First-principles data

r²SCAN predicts that CdMgO2 [Cm, No. 8] (at 600 kelvin) has a lattice contribution to the thermal conductivity along a within one grain of size 100 nm of 3.0 W/(m K), a phonon thermal conductivity in the b direction inside one 100 nm grain of 7.7 W/(m K) and a κ_L ∥ c (within one 100 nm grain) of 3.6 W/(m K).
HSE06 gives AlGaS2Se [Cm, No. 8] (biaxial ε_∥ = -0.5%, (100) plane) (remark: without LO-TO splitting) an ω_max(Γ) of 502 cm-1.
r²SCAN predicts that Ga3LaO7Sr [Cmm2, No. 35] has a maximum longitudinal piezoelectric stress coefficient of 0.36 C m⁻², a largest longitudinal piezoelectric charge coefficient of 5.0 pC/N, a maximum shear piezoelectric charge constant of 12.8 pC/N, an absolute hydrostatic piezoelectric constant d_h of 1.3 pC/N, a maximum longitudinal piezoelectric voltage coefficient of 42.8 mV m/N and a highest thickness coupling coefficient k_t² of 0.6 %.
r²SCAN+rVV10 gives NiAs-type ScTe [P63/mmc] (at 600 K) a median MFP of heat-carrying phonons of 19 nm, a κ-weighted median phonon speed of 2.5 km s⁻¹ and a median τ of heat-carrying phonons of 7.2 ps.
HSE06 predicts that In2Na3NiO6 [C2/m, No. 12] has a largest absolute integrated magnetization in any Ni atomic sphere of 0.94 μ_B.
the Bethe-Salpeter equation (on r²SCAN's bands) gives AlNdO3 [R-3c, No. 167] a BSE binding energy of the lowest singlet exciton of 0.378 eV, a splitting between the lowest singlet and the first non-dark singlet of 378 meV and an E(S_1) − E(T_1) of 27.8 meV.
r²SCAN+U predicts that GeNiO6Te [P-31c, No. 163] has an energy above the ground-state hull of 18 meV per atom, a mass per unit volume of 6.19 g/cc and a formation energy with SOC of -1.425 eV per atom.
r²SCAN predicts that Yb(SeO3)F [P21/c] has a rate of change of the band gap with pressure of 22.7 meV/GPa, a calculated volume deformation potential of the band gap a_V of -1.52 eV, a calculated direct band gap deformation potential ∂E_g,dir/∂ln V of -1.44 eV, a volume dependence of the magnetic moment, ∂ln m/∂ln V of 0.01 and a bulk modulus of 66.8 GPa.
r²SCAN predicts that Ho5In3 [I4/mcm, No. 140] has an absorption cross section per unit volume of a small sphere in water from 400 to 700 nm of 22 μm²/μm³ and an absorption cross section per unit volume of a small sphere in water from 700 to 1350 nm of 5.9 μm²/μm³.
r²SCAN with HSE06 band edges predicts that a N-on-P substitution (NP) in P2PtSi3 [P1, No. 1] (1a site at x = 0.94, y = 0.56, z = 0.6, growth conditions giving the lowest defect formation energy) has an E_form (E_F at midgap) of 1.55 eV.
r²SCAN predicts that Al3InN4 [Cm, No. 8] has an indium 5s occupation number per atom of 0.7, an occupied In 5s band centre relative to the VBM of -5.99 eV, an indium 5p occupation number per atom of 1.0, an occupied In 5p band centre relative to the VBM of -2.92 eV, an aluminum 3p occupation number per atom of 0.8 and an occupied Al 3p band centre relative to the VBM of -3.28 eV.
r²SCAN+U+rVV10 predicts that AsCoCuO5 [P-1, No. 2] has a volume of 11 Å³ per atom.